We ran DFT (LDA) on Zr4O2SbS (space group P-6m2) (+1.5% shear strain between [0001] and [1-100]) and found that its density of electronic states g(E) within roughly 0.2 eV on either side of the Fermi level is 0.507 states/eV per atom.
When Co2PSiY (space group No. 107) is calculated with r²SCAN+SOC, the density of electronic states g(E) within roughly 0.2 eV on either side of the Fermi level is 0.420 states/eV per atom, the maximum spin magnetic moment on a single atom is 0.709 Bohr magnetons and the highest atom-resolved orbital moment mL in absolute value is 0.022 Bohr magnetons.
When TiCo2P2 (titanium cobalt phosphide) (space group No. 139) is calculated with optPBE-vdW, the density of electronic states g(E) within roughly 0.2 eV on either side of the Fermi level is 0.682 states/eV per atom, the spin polarisation of the electronic states near the Fermi level is 21.48 %, the maximum spin magnetic moment on a single atom is 0.437 Bohr magnetons, the E_MAE (easy axis > 0) is 0.010 meV/atom, the volumetric magnetocrystalline anisotropy Kmc (positive for easy axis, negative for easy plane) is 0.126 MJ/m³ and the atomic orbital magnetic moment (most magnetic element) is 0.015 Bohr magnetons.
When Sr2FeTaO6 (strontium iron tantalum oxide) (space group No. 225) is calculated with DFT (PBEsol) (remark: doubtful: two programs disagree under PBEsol), the density of electronic states g(E) within roughly 0.2 eV on either side of the Fermi level is 0.214 states/eV per atom, the spin polarisation of the electronic states near the Fermi level is 8.13 %, the G_VRH is 70.57 GPa, the modulus of elasticity (Hill average) is 181.4 GPa, the elastic stiffness c11 is 207.7 GPa and the ν (Hill average) is 0.285.
We ran DFT (LDA) on intermetallic ZrFeCo4 (space group No. 216) (biaxially strained by -3.6% in the (001) plane, cell otherwise fixed) and found that its density of electronic states g(E) within roughly 0.2 eV on either side of the Fermi level is 1.204 states/eV per atom, its spin polarisation of the electronic states near the Fermi level is -43.71 %, its maximum spin magnetic moment on a single atom is 2.613 Bohr magnetons, its E_MAE (easy axis > 0) is -0.003 meV/atom, its volumetric magnetocrystalline anisotropy Kmc (positive for easy axis, negative for easy plane) is -0.048 MJ/m³ and its atomic orbital magnetic moment (most magnetic element) is 0.063 Bohr magnetons.
We ran HSE12 on AgPtCuAl5 (space group P4mm) and found that its density of electronic states g(E) within roughly 0.2 eV on either side of the Fermi level is 0.231 states/eV per atom.
We ran HSE12s+SOC on intermetallic La6Cu3Ni (space group No. 38) (uniaxial strain ε = -0.5% along [010]) and found that its density of electronic states g(E) within roughly 0.2 eV on either side of the Fermi level is 0.896 states/eV per atom, its strain energy is 0.120 meV/atom and its σ (uniaxial, tension positive) is -0.242 GPa.
When intermetallic LaCuPb (space group No. 186) (biaxially strained by +1.5% in the (10-10) plane) is calculated with r²SCAN+SOC, the density of electronic states g(E) within roughly 0.2 eV on either side of the Fermi level is 0.210 states/eV per atom.
We ran MS-B86bl on ScVB4 (scandium vanadium boride) (space group No. 191) and found that its density of electronic states g(E) within roughly 0.2 eV on either side of the Fermi level is 0.205 states/eV per atom.
We ran BEEF-vdW on intermetallic Ta2PtPd (space group No. 65) (biaxially strained by +1.5% in the (001) plane, cell otherwise fixed) and found that its density of electronic states g(E) within roughly 0.2 eV on either side of the Fermi level is 0.717 states/eV per atom, its average Fermi velocity is 4.991 10⁵ m/s and its mean biaxial stress (tension positive) is 7.325 GPa.
We ran DFT (PBEsol) on intermetallic ScTa5 (space group No. 8) (under an applied pressure of 1 GPa) and found that its density of electronic states g(E) within roughly 0.2 eV on either side of the Fermi level is 1.099 states/eV per atom.
When intermetallic ZrPd2Cu (space group No. 139) (biaxially strained by -4.5% in the (110) plane, cell otherwise fixed) is calculated with DFT (PBEsol), the density of electronic states g(E) within roughly 0.2 eV on either side of the Fermi level is 0.356 states/eV per atom, the average Fermi velocity is 5.498 10⁵ m/s, the strain energy is 95.20 meV/atom and the mean biaxial stress (tension positive) is -24.84 GPa.